According to DFT-r2SCAN, monoclinic Y₃Ni₇Ge₄ (space group No. 12) has a states at the Fermi level of 0.62 per eV per atom.